1. O3SnSr (Cmcm): DFT-r2SCAN unit cell volume 264.7 Å³, number of atoms in the cell 20
2. GeSn3Te4 (R3m): PET-OMat-S (machine-learned potential) unit cell volume (hexagonal axes) 778.8 Å³, number of atoms in the cell 24, volume per atom 32.45 Å³
3. AlIn3Sb4 (P4/mmm): DFT-PBEsol volume of the conventional unit cell (8 atoms) 212.0 Å³
4. BaAl2C2 (P-3m1): PET-MAD-S 1.6 (machine-learned potential) cell volume V (5 atoms) 76.56 Å³, volume per atom 15.31 Å³
5. O8Pd4Sr (R-3m): MACE-MPA-0 (machine-learned potential) unit-cell volume (hexagonal axes) 609.6 Å³, number of formula units Z 3, volume per atom 15.63 Å³
6. fluorite-type CuAl2 (Fm-3m): DFT-r2SCAN unit cell volume (12 atoms) 188.6 Å³
7. Al4GaInTe6 (Cm): rVV10 unit cell volume (24 atoms) 787.5 Å³, volume per atom 32.81 Å³
8. CoAl4O7 (C2/c): PBE+U unit cell volume (Z = 4) 559.7 Å³, volume per atom 11.66 Å³
9. S6TiZr2 (P-31m): r2SCAN+rVV10 unit cell volume 194.9 Å³, number of atoms in the cell 9
10. K2PdS2 (Cmc21): DFT-PBEsol cell volume (Z = 4) 486.5 Å³, volume per atom 24.33 Å³
11. AlCsH2 (Cmcm): WC unit cell volume (Z = 4) 364.7 Å³, volume per atom 22.80 Å³
12. Cd4AsPI2 (Pc): r2SCAN+rVV10 conventional cell volume 518.1 Å³, number of formula units Z 2
13. O3Pb2Rb2 (I213): r2SCAN+rVV10 volume of the conventional unit cell 648.8 Å³, number of atoms in the cell 28
14. BaHfO8Ta2 (P-3m1): DFT-PBEsol unit-cell volume 213.4 Å³, number of formula units Z 1
15. O4ScW (Cmmm): DFT-PBEsol unit cell volume 137.9 Å³, number of atoms in the cell 12
16. vacancy-ordered double perovskite Cl6Cs2Zr: HSE06+D3 conventional cell volume 1090 Å³, number of formula units Z 4
17. Cr3V2 (I4/mmm): DFT-r2SCAN unit cell volume (Z = 2) 119.8 Å³, volume per atom 11.98 Å³
18. H4HfSc (R-3m): DFT-PBE unit cell volume (hexagonal axes) 156.4 Å³, number of atoms in the cell 18, volume per atom 8.689 Å³
19. Mn3Se4 (P-1): DFT-r2SCAN cell volume V 148.3 Å³, number of formula units Z 1
20. wurtzite AsIn (P63mc): DFT-PBE unit cell volume 118.6 Å³, number of atoms in the cell 4
21. BeMgTe4Zn2 (I-4): r2SCAN+rVV10 volume of the conventional unit cell (Z = 2) 445.1 Å³
22. RaSrSeTe (R3m): SCAN+rVV10 unit-cell volume (hexagonal axes) 458.7 Å³, number of atoms in the cell 12
23. CrOCl (Pmmn): PBE+U unit cell volume 111.2 Å³, number of formula units Z 2, volume per atom 18.54 Å³
24. LiPtTiTl (F-43m): DFT-r2SCAN cell volume V (Z = 4) 260.6 Å³